According to MACE-MPA-0 (machine-learned potential), intermetallic Ti$_2$Pd$_3$Ag in P4mm has a cell volume of 96.33 Å³, a number of atoms in the cell of 6 and a volume per atom of 16.06 Å³.

According to HSE, Cs$_2$ZrBr$_5$I in I4mm has a unit cell volume of 725.2 Å³ and a number of formula units Z of 2.

At the r2SCAN+rVV10 level, Hf$_2$GeN$_2$O$_3$ in Cmc2$_1$ shows a cell volume V of 417.7 Å³, a number of formula units Z of 4 and a volume per atom of 13.05 Å³.

According to PET-OMAD-S (machine-learned potential), GeSi$_3$C$_3$Sn in P3m1 has a conventional cell volume of 111.4 Å³ and a number of formula units Z of 1.

At the EAM (force field) level, intermetallic TiMo in Imma shows a conventional cell volume of 131.9 Å³ and a number of atoms in the cell of 8.

At the MACE-MPA-0 (machine-learned potential) level, Li$_6$FeCl$_8$ Suzuki phase shows a unit-cell volume of 1112 Å³ and a number of formula units Z of 4.

At the GGA-PBEsol level, TaNbCN in P3m1 shows a unit cell volume (4 atoms) of 43.81 Å³.

According to SevenNet-l3i5 (machine-learned potential), Ru3Ga in P63/mmc has a unit cell volume (Z = 2) of 112.8 Å³.

At the GGA-PBE level, rock-salt titanium mononitride in Fm-3m shows a volume of the unit cell of 76.83 Å³ and a number of atoms in the cell of 8.

According to SevenNet-0 (machine-learned potential), Rb$_2$GeF$_4$Br$_2$ in I4/mmm has a unit cell volume of 468.0 Å³ and a number of formula units Z of 2.

According to r²SCAN, InUNS$_2$ in P4/nmm has a conventional cell volume (Z = 2) of 193.3 Å³ and a volume per atom of 19.33 Å³.

According to r²SCAN, Cr$_3$CoN (chromium cobalt nitride) in Cmcm has a volume of the unit cell of 220.6 Å³, a number of atoms in the cell of 20 and a volume per atom of 11.03 Å³.

According to r²SCAN, Ta3Nb3As3SbP2 in C2 has a unit cell volume (24 atoms) of 421.3 Å³ and a volume per atom of 17.55 Å³.

At the AM05 level, HfTi$_2$O (hafnium titanium oxide) in Cmmm shows a volume of the unit cell of 113.1 Å³ and a number of formula units Z of 2.

At the r2SCAN+rVV10 level, GaAlN2 in I-42d shows a unit cell volume of 173.4 Å³ and a number of atoms in the cell of 16.

At the GGA-PBEsol level, Al$_4$GaN$_5$ (aluminum gallium nitride) in I-4m2 shows a unit cell volume of 213.1 Å³ and a number of formula units Z of 2.